First-principles data

Within r2SCAN, Sr7CaRh2O12 (R32) is found to have a modulus of elasticity in shear of 58.6 GPa, an E of 149 GPa, a negative ratio of transverse to axial strain of 0.27, a density ρ of 5.49 g/cm3, a bulk modulus of 108 GPa and a universal anisotropy index A^U of 0.20. ZrTa2Al4 (I4/mmm) was studied in r2SCAN, where its modulus of elasticity in shear equals 100 GPa, its E equals 244 GPa, its negative ratio of transverse to axial strain equals 0.22, its density ρ equals 7.64 g/cm3, its bulk modulus equals 145 GPa and its universal anisotropy index A^U equals 0.21. Within r2SCAN, ThRuH6 (R-3m) is found to have a modulus of elasticity in shear of 60.3 GPa, an E of 152 GPa, a negative ratio of transverse to axial strain of 0.26, a density ρ of 8.25 g/cm3, a bulk modulus of 103 GPa and a universal anisotropy index A^U of 0.42. LaCoPdGe2 (I-4m2) was studied in r2SCAN, where its modulus of elasticity in shear equals 60.8 GPa, its E equals 154 GPa, its negative ratio of transverse to axial strain equals 0.26, its density ρ equals 8.01 g/cm3, its bulk modulus equals 108 GPa and its universal anisotropy index A^U equals 0.18. Within r2SCAN, Hf3B4Se (P-6m2) is found to have a modulus of elasticity in shear of 181 GPa and an E of 422 GPa. Cs2AgVS4 (Fddd) was studied in r²SCAN+rVV10, where its modulus of elasticity in shear equals 7.0 GPa, its E equals 18.9 GPa, its negative ratio of transverse to axial strain equals 0.34, its density ρ equals 3.79 g/cm3, its bulk modulus equals 19.2 GPa and its universal anisotropy index A^U equals 4.4. Within r2SCAN, Zr10Ge7 (P-31m) is found to have a modulus of elasticity in shear of 77.5 GPa, an E of 194 GPa, a negative ratio of transverse to axial strain of 0.25, a density ρ of 7.09 g/cm3, a bulk modulus of 130 GPa and a universal anisotropy index A^U of 0.22. MgZr5Co6 (Immm) was studied in r2SCAN, where its modulus of elasticity in shear equals 73.3 GPa, its E equals 185 GPa, its negative ratio of transverse to axial strain equals 0.26, its density ρ equals 7.19 g/cm3, its bulk modulus equals 129 GPa and its universal anisotropy index A^U equals 0.01.